At the r2SCAN+U+rVV10 level, Na2Ag2MnCl6 [C2/m] shows a nearest neighbours (Mn–Cl) of 2.51 Å, a nearest neighbours (Ag–Cl) of 2.71 Å and a nearest neighbours (Na–Cl) of 2.73 Å.
According to DFT (r2SCAN), SrLaRh2Al4 [Amm2, orthorhombic] has a nearest neighbours (Rh–Al) of 2.54 Å, a nearest neighbours (La–Rh) of 2.83 Å and a nearest neighbours (Sr–Rh) of 2.92 Å.
At the DFT (PBEsol) level, Ta2Pb [I4/mmm, tetragonal] ((110)-plane biaxial strain: -1.2%) shows a lowest optical phonon at the zone centre (negative if imaginary) of 118.7 cm⁻¹.
According to r2SCAN+rVV10, Ba2TiS4 [P21/m, monoclinic] has an elastic constant (C11) of 52.6 GPa, an elastic constant (C12) of 16.4 GPa, an elastic constant (C13) of 32.8 GPa, an elastic constant (C22) of 59.5 GPa, an elastic constant (C23) of 21.4 GPa and an elastic constant (C33) of 75.2 GPa.
According to DFT (r2SCAN), SrPdGaSn [R3m, rhombohedral] has a states at Fermi level with spin-orbit coupling of 0.42 per eV per atom.
According to DFT (r2SCAN), BiIr2O6 [P-31m] has an energy above hull of 66 meV/atom, a cohesive energy of 4.68 eV/atom, a density of 9.91 g/cm³ and a formation energy with spin-orbit coupling of -0.924 eV/atom.
According to r2SCAN+rVV10, zinc selenide (110) covered by AlInP2(100) [zincblende (110)] has a work of separation of 1.66 J/m², a shortest distance across of 2.31 Å and an interface dipole of 0.13 eV.
At the hybrid DFT (HSE06) level, YTiPt [P4/nmm, tetragonal] shows a bulk modulus of 113 GPa.